At the r2SCAN+rVV10 shifted to the HSE06 gap level, C18H30Ag6N4O18S2 (space group P-1, No. 2) shows a refractive index in the long-wavelength limit of 1.79, a clamped-ion dielectric permittivity ε(∞) of 3.21, an optical constant n at 589 nm of 1.84, an optical birefringence (λ → ∞) of 0.159, a birefringence at a wavelength of 589 nm of 0.187 and a constringence of 22.
According to r2SCAN shifted to the HSE06 gap + SOC, Pb3MgBr8 (space group R-3m, No. 166) has a refractive index in the long-wavelength limit of 2.16, a clamped-ion dielectric permittivity ε(∞) of 4.66, an optical constant n at 589 nm of 2.28, an optical birefringence (λ → ∞) of 0.107, a birefringence at a wavelength of 589 nm of 0.130 and a constringence of 12.
According to r2SCAN shifted to the HSE06 gap + SOC, KTlPb2Br6 (space group R3, No. 146) has a refractive index in the long-wavelength limit of 2.14, a clamped-ion dielectric permittivity ε(∞) of 4.57, an optical constant n at 589 nm of 2.37, an optical birefringence (λ → ∞) of 0.047, a birefringence at a wavelength of 589 nm of 0.073 and an energy at which direct absorption first reaches 1 per micrometre of 2.18 eV.
At the r2SCAN shifted to the HSE06 gap level, Ac2H2SeS (space group P-3m1) shows a refractive index in the long-wavelength limit of 2.44, a clamped-ion dielectric permittivity ε(∞) of 5.95, an optical constant n at 589 nm of 2.56, an optical birefringence (λ → ∞) of 0.031, a birefringence at a wavelength of 589 nm of 0.032 and a constringence of 17.
At the r2SCAN shifted to the HSE06 gap level, Zr2ON2 (space group P1) shows a refractive index in the long-wavelength limit of 2.56, a clamped-ion dielectric permittivity ε(∞) of 6.55, an optical constant n at 589 nm of 2.69, an optical birefringence (λ → ∞) of 0.033, a birefringence at a wavelength of 589 nm of 0.042 and a constringence of 16.
At the r2SCAN shifted to the HSE06 gap level, Ag2B4O7 (space group P-1) shows a refractive index in the long-wavelength limit of 1.75, a clamped-ion dielectric permittivity ε(∞) of 3.05, an optical constant n at 589 nm of 1.77, an optical birefringence (λ → ∞) of 0.025, a birefringence at a wavelength of 589 nm of 0.026 and a constringence of 49.
According to r2SCAN+rVV10 shifted to the HSE06 gap, C12H10Cl3N2Sb (space group P-1, No. 2) has a refractive index in the long-wavelength limit of 1.99, a clamped-ion dielectric permittivity ε(∞) of 3.97, an optical constant n at 589 nm of 2.12, an optical birefringence (λ → ∞) of 0.492, a birefringence at a wavelength of 589 nm of 0.680 and an energy at which direct absorption first reaches 1 per micrometre of 2.75 eV.
At the r2SCAN shifted to the HSE06 gap level, ZrNbO4 (space group C2/m, No. 12) shows a refractive index in the long-wavelength limit of 2.37, a clamped-ion dielectric permittivity ε(∞) of 5.62, an optical constant n at 589 nm of 2.46, an optical birefringence (λ → ∞) of 0.476, a birefringence at a wavelength of 589 nm of 1.073 and an energy at which direct absorption first reaches 1 per micrometre of 1.40 eV.
According to r2SCAN shifted to the HSE06 gap, Sr2PtHfO6 (space group C2/m, No. 12) has a refractive index in the long-wavelength limit of 2.14, a clamped-ion dielectric permittivity ε(∞) of 4.59, an optical constant n at 589 nm of 2.20, an optical birefringence (λ → ∞) of 0.018, a birefringence at a wavelength of 589 nm of 0.020 and a constringence of 27.
According to r2SCAN+rVV10 shifted to the HSE06 gap, SrCuScTe3 (space group P2_1/m, No. 11) has a refractive index in the long-wavelength limit of 2.96, a clamped-ion dielectric permittivity ε(∞) of 8.73, an optical constant n at 589 nm of 3.75, an optical birefringence (λ → ∞) of 0.225, a birefringence at a wavelength of 589 nm of 0.977 and an energy at which direct absorption first reaches 1 per micrometre of 1.40 eV.
At the r2SCAN+rVV10 shifted to the HSE06 gap level, Rb3Na2TlBi2 (space group P3m1, No. 156) shows a refractive index in the long-wavelength limit of 3.33, a clamped-ion dielectric permittivity ε(∞) of 11.1, an optical constant n at 589 nm of 3.21, an optical birefringence (λ → ∞) of 0.031, a birefringence at a wavelength of 589 nm of 0.538 and an energy at which direct absorption first reaches 1 per micrometre of 1.11 eV.
At the r2SCAN+rVV10 shifted to the HSE06 gap level, RbSeH·H2O (space group Cmc2_1, No. 36) shows a refractive index in the long-wavelength limit of 1.72, a clamped-ion dielectric permittivity ε(∞) of 2.96, an optical constant n at 589 nm of 1.76, an optical birefringence (λ → ∞) of 0.026, a birefringence at a wavelength of 589 nm of 0.030 and a constringence of 26.
According to r2SCAN+rVV10 shifted to the HSE06 gap, SrCuScTeSe2 (space group Cmcm, No. 63) has a refractive index in the long-wavelength limit of 2.81, a clamped-ion dielectric permittivity ε(∞) of 7.90, an optical constant n at 589 nm of 3.35, an optical birefringence (λ → ∞) of 0.257, a birefringence at a wavelength of 589 nm of 0.711 and an energy at which direct absorption first reaches 1 per micrometre of 2.08 eV.
At the r2SCAN shifted to the HSE06 gap level, ZrNiIrAl (space group F-43m, No. 216) shows a refractive index in the long-wavelength limit of 5.70, a clamped-ion dielectric permittivity ε(∞) of 32.5, an optical constant n at 589 nm of 2.27, an energy at which direct absorption first reaches 1 per micrometre of 1.30 eV, a theoretical offset of the absorption onset above the band gap of 0.20 eV and an energy at which direct absorption first reaches 10 per micrometre of 1.42 eV.
According to r2SCAN shifted to the HSE06 gap, NaBrF4 (space group I4/mcm, No. 140) has a refractive index in the long-wavelength limit of 1.67, a clamped-ion dielectric permittivity ε(∞) of 2.79, an optical constant n at 589 nm of 1.70, an optical birefringence (λ → ∞) of 0.207, a birefringence at a wavelength of 589 nm of 0.222 and a constringence of 32.
According to r2SCAN shifted to the HSE06 gap + SOC, Na2Bi(AsO4)(CO3) (space group P2_1/m, No. 11) has a refractive index in the long-wavelength limit of 1.76, a clamped-ion dielectric permittivity ε(∞) of 3.08, an optical constant n at 589 nm of 1.80, an optical birefringence (λ → ∞) of 0.051, a birefringence at a wavelength of 589 nm of 0.051 and a constringence of 24.
At the r2SCAN shifted to the HSE06 gap level, PdSi64 (space group P-43m, No. 215) shows a refractive index in the long-wavelength limit of 3.40, a clamped-ion dielectric permittivity ε(∞) of 11.6, an optical constant n at 589 nm of 3.88, an energy at which direct absorption first reaches 1 per micrometre of 1.92 eV, a theoretical offset of the absorption onset above the band gap of 0.80 eV and an energy at which direct absorption first reaches 10 per micrometre of 3.00 eV.
According to r2SCAN shifted to the HSE06 gap, CsPb2IF4 (space group P4/mmm, No. 123) has a refractive index in the long-wavelength limit of 1.96, a clamped-ion dielectric permittivity ε(∞) of 3.83, an optical constant n at 589 nm of 2.03, an optical birefringence (λ → ∞) of 0.078, a birefringence at a wavelength of 589 nm of 0.099 and a constringence of 17.
According to r2SCAN+U shifted to the HSE06 gap, NaNiAsO4 (space group R-3, No. 148) has a refractive index in the long-wavelength limit of 1.70, a clamped-ion dielectric permittivity ε(∞) of 2.91, an optical constant n at 589 nm of 1.73, an optical birefringence (λ → ∞) of 0.019, a birefringence at a wavelength of 589 nm of 0.021 and a constringence of 40.
According to r2SCAN+rVV10 shifted to the HSE06 gap, C12H17BO4S (space group P-1, No. 2) has a refractive index in the long-wavelength limit of 1.68, a clamped-ion dielectric permittivity ε(∞) of 2.82, an optical constant n at 589 nm of 1.71, an optical birefringence (λ → ∞) of 0.228, a birefringence at a wavelength of 589 nm of 0.262 and a constringence of 27.
At the r2SCAN shifted to the HSE06 gap level, GdSc(BO3)2 (space group R-3, No. 148) shows a refractive index in the long-wavelength limit of 1.79, a clamped-ion dielectric permittivity ε(∞) of 3.20, an optical constant n at 589 nm of 1.81, an optical birefringence (λ → ∞) of 0.057, a birefringence at a wavelength of 589 nm of 0.059 and a constringence of 58.
According to r2SCAN+U shifted to the HSE06 gap, Na2NiPuO6 (space group P21/c) has a refractive index in the long-wavelength limit of 2.82, a clamped-ion dielectric permittivity ε(∞) of 7.97, an optical constant n at 589 nm of 3.02, an optical birefringence (λ → ∞) of 0.237, a birefringence at a wavelength of 589 nm of 0.336 and an energy at which direct absorption first reaches 1 per micrometre of 1.42 eV.
At the r2SCAN shifted to the HSE06 gap level, γ-K2CO3 shows a refractive index in the long-wavelength limit of 1.53, a clamped-ion dielectric permittivity ε(∞) of 2.34, an optical constant n at 589 nm of 1.54, an optical birefringence (λ → ∞) of 0.102, a birefringence at a wavelength of 589 nm of 0.108 and a constringence of 68. Experiment gives it a refractive index of 1.531 (monoclinic, at 589 nm).
According to r2SCAN shifted to the HSE06 gap + SOC, Sr2NAt (space group R-3m, No. 166) has a refractive index in the long-wavelength limit of 2.35, a clamped-ion dielectric permittivity ε(∞) of 5.51, an optical constant n at 589 nm of 2.57, an optical birefringence (λ → ∞) of 0.061, a birefringence at a wavelength of 589 nm of 0.050 and an energy at which direct absorption first reaches 1 per micrometre of 2.51 eV.
At the r2SCAN+rVV10 shifted to the HSE06 gap level, ordered Mg0.8Zn0.2Se (space group R3m, No. 160) shows a refractive index in the long-wavelength limit of 2.15, a clamped-ion dielectric permittivity ε(∞) of 4.64, an optical constant n at 589 nm of 2.25, an optical birefringence (λ → ∞) of 0.014, a birefringence at a wavelength of 589 nm of 0.024 and a constringence of 15.
According to r2SCAN+rVV10 shifted to the HSE06 gap, Rb2MgAt4 (space group I4/mmm, No. 139) has a refractive index in the long-wavelength limit of 1.98, a clamped-ion dielectric permittivity ε(∞) of 3.93, an optical constant n at 589 nm of 2.08, an optical birefringence (λ → ∞) of 0.002, a birefringence at a wavelength of 589 nm of 0.001 and a constringence of 12.
According to r2SCAN shifted to the HSE06 gap, PuP5 (space group P2_1/m, No. 11) has a refractive index in the long-wavelength limit of 3.82, a clamped-ion dielectric permittivity ε(∞) of 14.6, an optical constant n at 589 nm of 4.42, an optical birefringence (λ → ∞) of 0.093, a birefringence at a wavelength of 589 nm of 0.225 and an energy at which direct absorption first reaches 1 per micrometre of 1.29 eV.
According to r2SCAN shifted to the HSE06 gap, ScTa6Cl18 (space group R-3) has a refractive index in the long-wavelength limit of 2.33, a clamped-ion dielectric permittivity ε(∞) of 5.43, an optical constant n at 589 nm of 1.88 and an optical birefringence (λ → ∞) of 0.003.
According to r2SCAN+rVV10 shifted to the HSE06 gap, Cs3Ca2SnCl9 (space group P-3m1, No. 164) has a refractive index in the long-wavelength limit of 1.75, a clamped-ion dielectric permittivity ε(∞) of 3.06, an optical constant n at 589 nm of 1.79, an optical birefringence (λ → ∞) of 0.001, a birefringence at a wavelength of 589 nm of 0.001 and a constringence of 28.
At the r2SCAN+rVV10 shifted to the HSE06 gap level, Zr2IBr5 (space group Amm2) shows a refractive index in the long-wavelength limit of 2.82, a clamped-ion dielectric permittivity ε(∞) of 7.95, an optical birefringence (λ → ∞) of 1.850, a birefringence at a wavelength of 589 nm of 1.340, an energy at which direct absorption first reaches 1 per micrometre of 1.20 eV and a theoretical offset of the absorption onset above the band gap of 0.37 eV.
At the r2SCAN+rVV10 shifted to the HSE06 gap level, Li6HgI8 (space group Fm-3m, No. 225) shows a refractive index in the long-wavelength limit of 2.14, a clamped-ion dielectric permittivity ε(∞) of 4.57, an optical constant n at 589 nm of 2.28, an energy at which direct absorption first reaches 1 per micrometre of 2.27 eV, a theoretical offset of the absorption onset above the band gap of 0.39 eV and an energy at which direct absorption first reaches 10 per micrometre of 3.61 eV.
At the r2SCAN+U shifted to the HSE06 gap level, MnFe2Ti3(PO4)6 (space group P1, No. 1) shows a refractive index in the long-wavelength limit of 1.84, a clamped-ion dielectric permittivity ε(∞) of 3.37, an optical constant n at 589 nm of 1.91, an optical birefringence (λ → ∞) of 0.033, a birefringence at a wavelength of 589 nm of 0.043 and an energy at which direct absorption first reaches 1 per micrometre of 2.46 eV.